{"formula": "NaCl-type InSe", "measured": "InSe (phase not stated): density = 5.55 g/cm³", "xc": "r2SCAN", "length of lattice vector a [Å]": 5.861, "crystal density [g/cc]": 6.392, "average distance from each atom to its closest neighbor [Å]": 2.931, "mean In–neighbor distance (6 nearest neighbors) [Å]": 2.931}